DFT results

At the DFT (r2SCAN) level, TaV2W2Si10 (I4/mmm) shows a N(E_F) with SOC of 0.25 per eV per atom and a SOC-corrected cohesive energy of 5.58 eV atom⁻¹.
At the r2SCAN+rVV10 level, Rb2PaI8 (C2/m) shows a N(E_F) with SOC of 0.35 per eV per atom.
At the DFT (r2SCAN) level, LaRhIrAl5 (Imm2) shows a N(E_F) with SOC of 0.41 per eV per atom and a SOC-corrected cohesive energy of 5.03 eV atom⁻¹.
According to DFT (r2SCAN), V2WCr2 (Cmcm) has a N(E_F) with SOC of 0.73 per eV per atom and a SOC-corrected cohesive energy of 4.73 eV atom⁻¹.
At the DFT (r2SCAN) level, Zr2Co3Sn2 (R3m) shows a N(E_F) with SOC of 0.62 per eV per atom.
According to r2SCAN+rVV10, Ni2MnTe3 (P2_1/m) has a N(E_F) with SOC of 0.63 per eV per atom.
At the DFT (r2SCAN) level, Ta2NbMo5 (I4/mmm) shows a N(E_F) with SOC of 0.51 per eV per atom.
At the r2SCAN+rVV10 level, K2CuTe2 (C2/m) shows a N(E_F) with SOC of 0.31 per eV per atom.
At the DFT (r2SCAN) level, Ca2PdAu (P4/mmm) shows a N(E_F) with SOC of 0.44 per eV per atom.
According to DFT (r2SCAN), Zr3Au4Zn4 (Immm) has a N(E_F) with SOC of 0.47 per eV per atom.
According to DFT (r2SCAN), Au2PdSn (I-4m2) has a N(E_F) with SOC of 0.41 per eV per atom.
According to DFT (r2SCAN), NpC (R-3m) has a N(E_F) with SOC of 0.88 per eV per atom.
According to DFT (r2SCAN), Ca3Gd2Sb3O14 (C2/m) has a N(E_F) with SOC of 0.32 per eV per atom.
According to DFT (r2SCAN), Ac2MnSbS6 (P21/c) has a N(E_F) with SOC of 0.12 per eV per atom.
According to DFT (r2SCAN), NiAuIn (Imma) has a N(E_F) with SOC of 0.39 per eV per atom.
At the DFT (r2SCAN) level, Pt2Ge3 (R-3c) shows a N(E_F) with SOC of 0.23 per eV per atom.